Simulation summary

With r2SCAN+rVV10, we obtain for hexagonal MoTe₂ (0001) with an orthorhombic FeAs₂ (001) overlayer a work of separation of 0.806 J/m², a shortest distance across of 2.54 Å and an interface dipole of 0.337 eV.

With r2SCAN+rVV10, we obtain for rhombohedral NiBr₂ (0001) with a cubic PbSe (100) overlayer a work of separation of 0.31 J/m², a shortest distance across of 3.69 Å and an interface dipole of -0.24 eV.

With r2SCAN+rVV10, we obtain for orthorhombic CuTe (001) with a cubic Co₂FeAl (100) overlayer a work of separation of 1.71 J/m², a shortest distance across of 2.42 Å and a contact potential of -0.49 eV.

Calculations on cubic AlSb (110) with an orthorhombic Zn₂SnO₄ (100) [spinel (110)] overlayer with r2SCAN+rVV10 yield a work of separation of 1.75 J/m², a shortest distance across of 1.74 Å and an interface dipole of 0.29 eV.

With r2SCAN+rVV10, we obtain for cubic BN (110) with a cubic Rh (100) overlayer (remark: this method failed a lab check: work of separation) a work of separation of 2.37 J/m².

With r2SCAN+rVV10, we obtain for hexagonal MoP (0001) with a cubic NbIr₃ (111) overlayer a work of separation of 5.56 J/m², a shortest distance across of 2.46 Å and a contact potential of 1.07 eV.

Calculations on cubic GaAs (110) with an orthorhombic InI (001) overlayer with r2SCAN+rVV10 yield a work of separation of 0.52 J/m², a shortest distance across of 2.75 Å and an interface dipole of -0.67 eV.

Calculations on cubic FeRh (100) with a cubic TiN (100) overlayer with r2SCAN+rVV10 yield a work of separation of 3.76 J/m², a shortest distance across of 1.95 Å and a contact potential of -0.852 eV.

Calculations on orthorhombic CrB₄ (101) with an orthorhombic IrGe (001) overlayer with r2SCAN+rVV10 yield a work of separation of 2.58 J/m², a shortest distance across of 2.14 Å and a contact potential of -0.597 eV.

Calculations on cubic NbFeSb (100) with a cubic TiN (100) overlayer with r2SCAN+rVV10 (remark: this method failed a lab check: work of separation) yield a work of separation of 2.43 J/m².

With r2SCAN+rVV10, we obtain for trigonal Te (10-10) with an InSe (0001) (P6₃/mmc) overlayer a work of separation of 0.230 J/m², a shortest distance across of 3.49 Å and an interface dipole of 0.0333 eV.

Calculations on cubic Pd₁₃Te₃ (100) with an orthorhombic FeAl₃Si₂ (100) overlayer with r2SCAN+rVV10 yield a work of separation of 3.61 J/m², a shortest distance across of 2.30 Å and a contact potential of -0.18 eV.

With r2SCAN+rVV10, we obtain for I4/mcm Ta5Si3(110) on F-43m YNiSb(110) (remark: this method failed a lab check: work of separation) a work of separation of 2.99 J/m².

With r2SCAN+rVV10, we obtain for Fm-3m Cu(110) on F-43m LiAlGe(110) (remark: this method failed a lab check: work of separation) a work of separation of 2.41 J/m².

Calculations on orthorhombic PbZrO₃ (011) with a cubic HfO₂ (111) overlayer with r2SCAN+rVV10 yield a work of separation of 1.37 J/m², a shortest distance across of 1.96 Å and an interface dipole of 0.08 eV.

Calculations on InSe (0001) (P6₃/mmc) with a cubic Ho₂O₃ (110) overlayer with r2SCAN+rVV10 yield a work of separation of 0.40 J/m², a shortest distance across of 2.87 Å and an interface dipole of -0.15 eV.